DFT results

compound & space group & system & theory & remark & result \\
\hline
I41md NbAs(001) on P63/mmc Ti3Al(10-10) & - & - & r2SCAN+rVV10 & - & shortest distance across 2.44 Å; contact potential 0.723 eV \\
(10$\bar{1}$) AgO surface & P2$_1$/c & outermost layer O, subsurface 2 Ag & r2SCAN & - & work function 5.64 eV \\
Bi$_2$NiPtO$_6$ & R3 & - & r2SCAN+U & - & electron density of states mass 1.4 m_e; effective density of conduction states at 300 K 4.3e+19 per cm³; distance to the next conduction band of its spin 0.57 eV; hole mass 2.6 m_e; hole density of states mass 5.5 m_e; effective density of valence states at 300 K 3.2e+20 per cm³ \\
TiCuSiAs & P4/nmm & - & r2SCAN & - & field gradient Vzz (Ti) 0.10 ×10²¹ V/m²; field gradient's asymmetry (Ti) 0.00; quadrupole coupling size (Ti) 0.627 MHz; highest NQR line (Ti) 0.134 MHz; field gradient Vzz (Cu) 2.45 ×10²¹ V/m²; field gradient's asymmetry (Cu) 0.00 \\
La3YAs4 & Cmmm & - & r2SCAN+rVV10 & - & bulk over shear modulus 1.57; longitudinal sound speed 4.81 km/s; transverse sound speed 2.82 km/s; mean sound speed 3.13 km/s; Debye temperature 306 K; minimum lattice thermal conductivity 0.63 W/(m K) \\
C$_7$H$_{10}$N$_2$ & P2$_1$/c & - & r2SCAN+rVV10 & - & bulk modulus 12 GPa \\
LaPt$_3$Au$_9$ & C2/m & - & r2SCAN & - & plasma frequency 4.02 eV; rms Fermi velocity 6.61 ×10⁵ m/s; resistivity times mean free path 21.4 ×10⁻¹⁶ Ω m²; lowest plasma frequency 3.33 eV; highest plasma frequency 4.45 eV; resistivity times mean free path along best axis 18.0 ×10⁻¹⁶ Ω m² \\
Tl$_2$PaSb$_2$Se$_6$ & C2/m & - & r2SCAN+rVV10 shifted to the HSE06 gap & - & refractive index at long wavelengths 3.03; electronic permittivity 9.20; refractive index at 589 nm 3.38; birefringence at long wavelengths 0.216; birefringence at 589 nm 0.349; onset of direct absorption at 1 per μm 2.00 eV \\
Ag2AuZn4 & Cmmm & - & r2SCAN & metallic, and in good metals electrons carry most of the heat & bulk over shear modulus 2.94; longitudinal sound speed 3.93 km/s; transverse sound speed 1.90 km/s; mean sound speed 2.14 km/s; Debye temperature 250 K; minimum lattice thermal conductivity 0.66 W/(m K) \\
V$_6$IrAl & Amm2 & - & r2SCAN & - & plasma frequency 2.60 eV; rms Fermi velocity 2.95 ×10⁵ m/s; resistivity times mean free path 24.3 ×10⁻¹⁶ Ω m²; lowest plasma frequency 2.12 eV; highest plasma frequency 2.89 eV; resistivity times mean free path along best axis 19.7 ×10⁻¹⁶ Ω m² \\
Mn$_{16}$SiC$_4$ & C2/m & - & r2SCAN & - & states at the Fermi level 0.39 per eV per atom \\
ZnCd5S2Te4 & P3m1 & - & B1WC & - & computed smallest direct gap 1.032 eV \\
Sr$_4$Au & Pm$\bar{3}$m & - & r2SCAN & - & states at the Fermi level per eV per atom of its element (Sr 4d) 0.64; states at the Fermi level per eV per atom of its element (Au 5d) 0.028 \\
Pb$_5$SnS$_6$ & C2/m & - & r2SCAN+rVV10 shifted to the HSE06 gap & - & refractive index at long wavelengths 3.96; electronic permittivity 15.7; refractive index at 589 nm 4.60; birefringence at long wavelengths 0.006; birefringence at 589 nm 0.067; onset of direct absorption at 1 per μm 0.62 eV \\
TmLuCu$_2$O$_2$Se$_2$ & P4mm & - & r2SCAN & 4f levels left out & energy above hull 31 meV/atom; density 8.69 g/cm³ \\
La$_6$PSe$_2$S$_3$ & C2/m & - & r2SCAN+rVV10 & - & electrons per atom (filled shells, La 5d) 2.1; electrons per atom (filled shells, La 4f) 0.2; band centre from the Fermi level (filled shells, La 4f) -2.44 eV; electrons per atom (filled shells, P 3p) 3.7; band centre from the Fermi level (filled shells, P 3p) -2.72 eV; electrons per atom (filled shells, Se 4p) 4.5 \\